Simulation summary

Within r2SCAN, SrPt2Al3 (C2/m) is found to have a hyperbolic bandwidth of 0.00 eV and an average interband contribution to Im(ε) in the 800–2500 nm range of 51.
LaMgAu2Zn (I-4m2, no. 119) was studied in r2SCAN, where its hyperbolic bandwidth equals 0.00 eV and its average interband contribution to Im(ε) in the 800–2500 nm range equals 37.
La4SeS3 (Cmmm, no. 65) was studied in r2SCAN+rVV10, where its hyperbolic bandwidth equals 0.00 eV and its average interband contribution to Im(ε) in the 800–2500 nm range equals 13.
Within r2SCAN, CaAu6Si2 (P4/mmm, no. 123) is found to have a hyperbolic bandwidth of 0.00 eV and an average interband contribution to Im(ε) in the 800–2500 nm range of 30.
Within r2SCAN, IrPt2Al3 (P4/mmm) is found to have a hyperbolic bandwidth of 0.00 eV and an average interband contribution to Im(ε) in the 800–2500 nm range of 21.
Within r2SCAN, ScCu (Cmcm, no. 63) is found to have a hyperbolic bandwidth of 0.00 eV and an average interband contribution to Im(ε) in the 800–2500 nm range of 47.
Ca3PdPt2 (Cmmm, no. 65) was studied in r2SCAN, where its hyperbolic bandwidth equals 0.00 eV and its average interband contribution to Im(ε) in the 800–2500 nm range equals 45.
Within r2SCAN+rVV10, Ba5GeBr5 (C2/m) is found to have a hyperbolic bandwidth of 0.00 eV and an average interband contribution to Im(ε) in the 800–2500 nm range of 2.5.
MgCu2Ga (P63/mmc, no. 194) was studied in r2SCAN, where its hyperbolic bandwidth equals 0.11 eV and its average interband contribution to Im(ε) in the 800–2500 nm range equals 14.
Within r2SCAN, Au4In2SnSb (Fmmm, no. 69) is found to have a hyperbolic bandwidth of 0.00 eV and an average interband contribution to Im(ε) in the 800–2500 nm range of 38.
Within r2SCAN, Zr3RhSe (Cmcm) is found to have a hyperbolic bandwidth of 0.00 eV and an average interband contribution to Im(ε) in the 800–2500 nm range of 36.
YPd4In2Ga (R-3m, no. 166) was studied in r2SCAN, where its hyperbolic bandwidth equals 0.00 eV and its average interband contribution to Im(ε) in the 800–2500 nm range equals 34.